First-principles data

Within r2SCAN+rVV10 with independent particles and HSE06's gap, at 193 nm, cubic elpasolite cesium sodium yttrium fluoride (gap: HSE06, wavelength: 193, thickness: 500) is found to have a refractive index at 193 nm (for photon energies below the direct gap) of 1.61 and a Δn at 193 nm (for hν < direct E_g) of 0.000.